First-principles data

With PET-OMAD-S+D3(BJ) (machine-learned potential), we obtain for sodium platinum sulfide (NaPt2S3) (R-3m) a softest optical mode frequency at q = 0 (negative if unstable) of 79.57 1/cm.

Calculations on lithium magnesium nitride (LiMg2N2) (P-3m1) with DFT-r2SCAN yield a theoretical density of 2.63 g/cm3, an energy above the convex hull of competing phases of 294 meV atom⁻¹, a cohesive energy of 3.40 eV/atom and a density of states at the Fermi level of 0.20 per eV per atom.

With DFT-PBEsol, we obtain for cesium tin oxide (Cs2Sn2O3) (R-3m) a softest optical mode frequency at q = 0 (negative if unstable) of 35.11 1/cm.

Calculations on ordered Hf2NiSb0.5As0.5 (Pm) with DFT-r2SCAN yield an unscreened Drude ħω_p of 2.91 eV, a lowest principal unscreened plasma frequency of 1.88 eV, a first (lowest) plasmon energy of 18.08 eV, an αs (opaque sample) of 49 %, a visible light transmittance of a 10 nm film of 34 % and a hyperbolic window width of 0.00 eV.

Calculations on Na3AgS2 (Ibam) (at 300 K) with DFT-r2SCAN yield an a-axis κph within one 100 nm crystallite of 1.4 W/m·K, a b-axis κph within one 100 nm crystallite of 1.3 W/m·K and a lattice thermal conductivity along the c axis within a single 100 nm grain of 1.3 W/m·K.

Calculations on MgTiSn(PO4)3 (R3c) with DFT-HSE06 yield a maximum magnitude of the atomic-sphere moment μ(Ti) of 0.71 Bohr magnetons.

With DFT-r2SCAN, we obtain for calcium yttrium sulfide (Ca2YS3) (Immm) (remark: metallic, and in good metals electrons carry most of the heat) a bulk/shear modulus ratio of 1.46, a speed of longitudinal sound waves of 6.51 km/s, a sound velocity vT (shear mode) of 3.89 km/s, a Debye sound velocity vD of 4.31 km/s, a Debye characteristic temperature of 457 K and a lower limit of lattice thermal conductivity of 1.0 W/m·K.

Calculations on Co2RhPt (I4/mmm) with DFT-r2SCAN yield an abs(m_spin) on Co (SOC) of 2.25 Bohr magnetons, an abs(m_spin) on Rh (SOC) of 0.88 Bohr magnetons, an abs(m_spin) on Pt (SOC) of 0.43 Bohr magnetons and a total ms (with SOC) of 5.58 μB per formula unit.

Calculations on tin(II) nitride (Sn3N2) (P-3m1) (nonmagnetic calculation) with r2SCAN+rVV10 yield an enthalpy of formation of 0.1 eV/atom.

With PET-OMat-S (machine-learned potential), we obtain for magnesium platinum phosphide (MgPt5P) (P4/mmm) an average volume per atom of 16 Å³/atom.

Calculations on C10H9N3O4 (P-1) with r2SCAN+rVV10 shifted to the HSE06 gap yield a RI at 589 nm (vibration direction 33° from b) of 1.57, an index of refraction at 589 nm for light polarized 23° from the c-axis of 2.08 and a refractive index at 589 nm for light polarized at 58° to a of 2.35.

Calculations on potassium silver phosphide (K2AgP) (Cmcm) with r2SCAN+rVV10 yield a K0 of 27 GPa.

Calculations on lanthanum aluminum germanide (La5Al2Ge) (I4/mcm) with DFT-r2SCAN yield an enthalpy of formation of -0.5 eV/atom.

With DFT-PBEsol, we obtain for palladium indium telluride (Pd2InTe) (P-6m2) an average volume per atom of 20 Å³/atom.

With r2SCAN+U, we obtain for LiFeAs2O7 (C2) an enthalpy of formation of -1.7 eV/atom.

Calculations on Mg2Ag2Au5 intermetallic (P-1) with DFT-r2SCAN yield an Ag 4d partial density of states at the Fermi level per eV per Ag atom of 0.034 and an Au 5d partial density of states at the Fermi level per eV per Au atom of 0.068.